Calculated properties

compound & functional & remark & vibrational entropy at 300 K [k_B per atom] & zero-point energy [meV/atom] \\
\hline
Si$_{0.68}$Mg$_{0.22}$B$_{0.1}$O$_{1.153}$N$_{0.384}$ glass & r2SCAN+rVV10 & a learned potential made the glass & 1.60 & 103 \\
glassy Co$_{79}$P$_{11}$Nb$_{10}$ & DFT (r2SCAN) & a learned potential made the glass & 3.55 & 37.7 \\
31.2In$_2$O$_3$–31.2Ga$_2$O$_3$–37.5ZnO glass (mol%) & r2SCAN+rVV10 & a learned potential made the glass & 2.60 & 63.7 \\
Al$_{0.94}$Zr$_{0.06}$O$_{1.27}$N$_{0.173}$ glass & r2SCAN+rVV10 & a learned potential made the glass & 1.59 & 90.1 \\
amorphous Co76B13Zr11 & DFT (r2SCAN) & a learned potential made the glass & 3.36 & 42.5 \\
glassy Ni$_{60}$Hf$_{31}$Ta$_9$ & DFT (r2SCAN) & a learned potential made the glass; some cells are partly ordered & 4.38 & 28.5 \\
Si$_{0.93}$Zr$_{0.07}$O$_{1.455}$N$_{0.364}$ glass & r2SCAN+rVV10 & a learned potential made the glass; the cells have voids & 1.60 & 104 \\
61.5HfO$_2$-28.6SiO$_2$-9.9La$_2$O$_3$ glass (mol%) & r2SCAN+rVV10 & a learned potential made the glass & 2.37 & 74.5 \\
Si$_{93}$O$_7$ glass (density 2.376 g/cm³) & r2SCAN+rVV10 & a learned potential made the glass & 2.44 & 62.5 \\
50.3HfO$_2$-22.7Ta$_2$O$_5$-27GeO$_2$ glass (mol%) & r2SCAN+rVV10 & a learned potential made the glass & 2.41 & 71.8 \\
Ge$_{38}$As$_7$Se$_{55}$ glass & r2SCAN+rVV10 & a learned potential made the glass & 4.75 & 27.7 \\
Si$_{0.6}$B$_{0.32}$Al$_{0.08}$O$_{0.72}$N$_{0.72}$ glass & r2SCAN+rVV10 & a learned potential made the glass & 1.35 & 116 \\
Ge$_{21}$Te$_{50}$Se$_{29}$ glass & r2SCAN+rVV10 & a learned potential made the glass & 5.52 & 22.5 \\
Si$_{23}$As$_{18}$Se$_{41}$Te$_{18}$ glass & r2SCAN+rVV10 & a learned potential made the glass & 4.57 & 33.8 \\
amorphous In70Hf30 oxide & r2SCAN+rVV10 & a learned potential made the glass & 2.68 & 61.6 \\
81.7ZrO$_2$-18.3Y$_2$O$_3$ glass (mol%) & r2SCAN+rVV10 & a learned potential made the glass & 2.36 & 65.4 \\
Si$_{10}$B$_{75}$N$_{15}$ glass (density 2.356 g/cm³) & r2SCAN+rVV10 & a learned potential made the glass & 1.061 & 116 \\
B$_{25}$C$_{48}$H$_{27}$ glass (density 2.007 g/cm³) & r2SCAN+rVV10 & a learned potential made the glass & 0.713 & 187 \\
38.5Ta$_2$O$_5$-46.2ZrO$_2$-15.4La$_2$O$_3$ glass (mol%) & r2SCAN+rVV10 & a learned potential made the glass & 2.50 & 67.4 \\
Si$_{0.68}$Al$_{0.32}$O$_{0.439}$N$_{0.934}$ glass & r2SCAN+rVV10 & a learned potential made the glass & 1.35 & 105 \\
amorphous Hf57Zr23Ta15Si5 oxide & r2SCAN+rVV10 & a learned potential made the glass & 2.36 & 70.1 \\
46.8HfO$_2$-21.3La$_2$O$_3$-20.6Al$_2$O$_3$-11.3SiO$_2$ glass (mol%) & r2SCAN+rVV10 & a learned potential made the glass & 2.41 & 71.6 \\
60.8Al$_2$O$_3$-33.3HfO$_2$-5.8Y$_2$O$_3$ glass (mol%) & r2SCAN+rVV10 & a learned potential made the glass & 1.84 & 83.7 \\
34.2Al$_2$O$_3$-65.8MgO glass (mol%) & r2SCAN+rVV10 & a learned potential made the glass & 1.76 & 83.4 \\
89HfO$_2$·11ZrO$_2$ glass & r2SCAN+rVV10 & a learned potential made the glass & 2.43 & 67.6 \\
61.4HfO$_2$-20.5Al$_2$O$_3$-18.1TiO$_2$ glass (mol%) & r2SCAN+rVV10 & a learned potential made the glass & 2.10 & 76.1 \\
Si$_{0.81}$Zr$_{0.19}$O$_{0.528}$N$_{0.981}$ glass & r2SCAN+rVV10 & a learned potential made the glass & 1.52 & 102 \\
amorphous In66Zn16Ga11Sn7 oxide & r2SCAN+rVV10 & a learned potential made the glass & 2.66 & 61.2 \\
amorphous Ge23As17Se60 & r2SCAN+rVV10 & a learned potential made the glass & 4.82 & 28.0 \\
78.6Al$_2$O$_3$-21.4TiO$_2$ glass (mol%) & r2SCAN+rVV10 & a learned potential made the glass & 1.60 & 89.4 \\
Sb$_{41}$Te$_{31}$Se$_{28}$ glass & r2SCAN+rVV10 & a learned potential made the glass & 5.80 & 18.8 \\
amorphous Si68Y20B12 oxynitride with 60% N & r2SCAN+rVV10 & a learned potential made the glass & 1.56 & 103 \\